Simulation summary

With DFT (r2SCAN), we obtain for B4N2AsP (space group No. 6) (4.5 GPa) a longest As–neighbour distance in the first coordination sphere of 2.019 angstrom and a (V − V0)/V0 of -2.023 %. Calculations on NaCdZr2F11 (space group C2/m) with DFT (r2SCAN) yield a valence-band separation Ev1 − Ev2 of 0.21 eV.